Computed values

With PBEsol+DMFT, we obtain for TiAg (space group P-6m2) (1 + 1 superlattice) a γ of 8.574 mJ/(mol K²).
With PBEsol+DMFT, we obtain for tetragonal LaCo2Ga2B (space group P4/mmm, tetragonal) a γ of 30.564 mJ/(mol K²).
Calculations on Ta2Co (space group I4/mcm) (+2% biaxial strain in the (110) plane, other dimensions held) with PBEsol+DMFT yield a γ of 6.732 mJ/(mol K²).
With PBEsol+DMFT, we obtain for RuPtAgAl6 (space group P4mm) a γ of 9.918 mJ/(mol K²).